Calculated properties

paraelectric antimony sulphoiodide (space group Pnma)
functional: rVV10
cell volume (12 atoms): 373.0 Å³
volume per atom: 31.08 Å³

Ag9Li (space group P4/mmm)
functional: r2SCAN+SOC
cell volume (Z = 1): 170.0 Å³

elemental silicon (Si) (space group C2/m)
functional: PET-OMAD-S (machine-learned potential)
cell volume (16 atoms): 333.2 Å³
volume per atom: 20.82 Å³

PbCd2SeTe2 (space group P3m1)
functional: PET-OMAD-S (machine-learned potential)
cell volume (12 atoms): 425.2 Å³
volume per atom: 35.43 Å³

Cu16Se3S5 (space group P1)
functional: DFT (r2SCAN)
cell volume: 399.6 Å³
number of formula units Z: 1

Th2(CN2)N2 (space group Cmce)
functional: DFT-PBEsol
cell volume (28 atoms): 397.6 Å³

Ti3InO (space group Cmcm)
functional: DFT (r2SCAN)
cell volume (20 atoms): 297.8 Å³
volume per atom: 14.89 Å³

GaIn5P3Sb3 (space group Pmm2)
functional: PET-MAD-S 1.6 (machine-learned potential)
cell volume: 348.6 Å³
number of formula units Z: 1

HfPt2S6 (space group C2/m)
functional: rVV10
cell volume (Z = 2): 380.1 Å³

BaLuO4Sc (space group C2/m)
functional: DFT-PBEsol
cell volume: 393.1 Å³
number of atoms in the cell: 28
volume per atom: 14.04 Å³

B2Pd5 (space group C2/c)
functional: DFT (r2SCAN)
cell volume: 347.8 Å³
number of formula units Z: 4

O12Se3W (space group C2)
functional: DFT-PBEsol
cell volume (32 atoms): 313.6 Å³

Re4Ta3Zr (space group Im-3m)
functional: DFT (r2SCAN)
cell volume (16 atoms): 264.8 Å³

ordered Si0.125Ge0.875O2 (space group P1)
functional: DFT (r2SCAN)
cell volume (24 atoms): 310.0 Å³

Cd5Se5TeZn (space group P3)
functional: DFT-PBEsol
cell volume (12 atoms): 336.8 Å³

ferroelectric lithium metaniobate
functional: RPBE
cell volume (hexagonal axes): 337.6 Å³
number of atoms in the cell: 30
volume per atom: 11.25 Å³

GdO28SbSn2V8 (space group P-1)
functional: DFT (r2SCAN)
cell volume (40 atoms): 696.8 Å³
volume per atom: 17.42 Å³

K2HgIn2I6 (space group P-1)
functional: r2SCAN+rVV10
cell volume: 494.8 Å³
number of formula units Z: 1

CaCu5-type Cu5Sr
functional: DFT (r2SCAN)
cell volume: 94.02 Å³
number of atoms in the cell: 6
volume per atom: 15.67 Å³

CdI2-type palladium ditelluride
functional: CHGNet 0.3.0 (machine-learned potential)
cell volume (Z = 1): 76.35 Å³

Al2Ga2P3As (space group Amm2)
functional: GFN1-xTB (tight binding)
cell volume: 352.4 Å³
number of formula units Z: 2

AgAl2Co2 (space group C2/m)
functional: DFT (r2SCAN)
remark: doubtful
cell volume (Z = 2): 138.0 Å³

LuOF (space group Fddd)
functional: DFT (r2SCAN)
cell volume: 601.4 Å³
number of formula units Z: 16

CdH4Pb (space group P4/mmm)
functional: DFT (LDA)
cell volume: 70.61 Å³
number of formula units Z: 1
volume per atom: 11.77 Å³

GaIn2P3 (space group P3m1)
functional: revTPSS
cell volume (Z = 1): 144.1 Å³

KLaO6Ti2 (space group Imm2)
functional: DFT-PBEsol
cell volume (Z = 2): 234.6 Å³

monoclinic gallium sesquiselenide
functional: hybrid DFT (HSE06)
cell volume: 509.8 Å³
number of atoms in the cell: 20

Cu4Ge6Zr3 (space group I4/mmm)
functional: DFT (r2SCAN)
cell volume: 417.0 Å³
number of atoms in the cell: 26
volume per atom: 16.04 Å³

elemental ruthenium (Ru)
functional: DFT (r2SCAN)
cell volume: 26.98 Å³
number of atoms in the cell: 2

TiV3 (space group P4/nmm)
functional: hybrid DFT (HSE06)
cell volume (Z = 2): 112.8 Å³

AgF7Hf (space group P2_1)
functional: r2SCAN+rVV10
cell volume (Z = 2): 231.1 Å³

AlNiYb (space group P-62m)
functional: DFT (r2SCAN)
cell volume (9 atoms): 157.5 Å³
volume per atom: 17.50 Å³